Simulation summary

LaZnSbO (R-3m) was studied in r²SCAN, where its theoretical least direct gap with spin-orbit coupling equals 0.40 eV. Within r²SCAN, Nb2FeRuSb2 (Pm) is found to have a theoretical least direct gap with spin-orbit coupling of 0.53 eV. CsTl2MgCl5 (Immm) was studied in r2SCAN+rVV10, where its theoretical least direct gap with spin-orbit coupling equals 3.83 eV. Within r²SCAN, Rb2PbHf3O8 (R3m) is found to have a theoretical least direct gap with spin-orbit coupling of 4.00 eV.